PET-OMAD-S (machine-learned potential) run on PdSn2 (Fm-3m, #225) finished: conventional cell volume = 267.6 Å³, number of formula units Z = 4